[DFT-r2SCAN] La₂PtSi₂ (C2/m, no. 12): modulus of elasticity in shear = 40.8 GPa, Young's modulus E = 104 GPa, transverse contraction ratio = 0.28, theoretical density = 7.40 g/cm3, hydrostatic bulk modulus = 75.4 GPa, universal anisotropy index A^U = 0.53
[r²SCAN+rVV10] ScMg2Sn (I4/mmm): modulus of elasticity in shear = 29 GPa, Young's modulus E = 75 GPa
[DFT-r2SCAN] GaSbO₄ (I4₁md, no. 109): modulus of elasticity in shear = 110 GPa, Young's modulus E = 283 GPa, transverse contraction ratio = 0.28, theoretical density = 6.58 g/cm3, hydrostatic bulk modulus = 211 GPa, universal anisotropy index A^U = 1.2 [experiment: GaSbO4 (rutile, P42/mnm): density 6.54 g/cm³]
[r²SCAN+rVV10] Sc2SnSe4 (C2/m): modulus of elasticity in shear = 26.1 GPa, Young's modulus E = 66.8 GPa, transverse contraction ratio = 0.28, theoretical density = 4.77 g/cm3, hydrostatic bulk modulus = 50.0 GPa, universal anisotropy index A^U = 0.19